DFT results

crystal, space group, method, result
Ra2Ag5CmS6, C2/m, DFT (r2SCAN), abs(ms) on Cm (SOC) 6.53 μ_B
tetragonal ReRb2Br5Cl, No. 107, r2SCAN+rVV10, Re-site μ_spin magnitude (incl. SOC) 1.78 μ_B
hexagonal Ir3UB2, No. 191, DFT (r2SCAN), U-site μ_spin magnitude (incl. SOC) 1.92 μ_B
cubic PtCo6Sc12, No. 204, DFT (r2SCAN), Sc-site μ_spin magnitude (incl. SOC) 0.16 μ_B; Co-site μ_spin magnitude (incl. SOC) 0.82 μ_B; total ms (with SOC) 0.13 μB per formula unit
monoclinic CmCH, No. 12, DFT (r2SCAN), abs(ms) on Cm (SOC) 6.12 μ_B
BaUNpS6, P-31c, r2SCAN+rVV10, U-site μ_spin magnitude (incl. SOC) 0.14 μ_B; Np-site μ_spin magnitude (incl. SOC) 2.69 μ_B
tetragonal VCs4Po4, No. 137, r2SCAN+rVV10, V-site μ_spin magnitude (incl. SOC) 1.58 μ_B
RaCe2VO5, Immm, r2SCAN+U, Ce-site μ_spin magnitude (incl. SOC) 0.90 μ_B; V-site μ_spin magnitude (incl. SOC) 1.95 μ_B
tetragonal RhCrSbO6, No. 102, r2SCAN+U, Cr-site μ_spin magnitude (incl. SOC) 2.30 μ_B; Rh-site μ_spin magnitude (incl. SOC) 0.39 μ_B; total ms (with SOC) 2.00 μB per formula unit
orthorhombic FeTl3O6, No. 36, DFT (r2SCAN), Fe-site μ_spin magnitude (incl. SOC) 3.54 μ_B
tetragonal UP2S6, No. 84, r2SCAN+rVV10, U-site μ_spin magnitude (incl. SOC) 1.79 μ_B; total ms (with SOC) 1.87 μB per formula unit
orthorhombic Pt3Ni2Mn3, No. 71, DFT (r2SCAN), Ni-site μ_spin magnitude (incl. SOC) 0.17 μ_B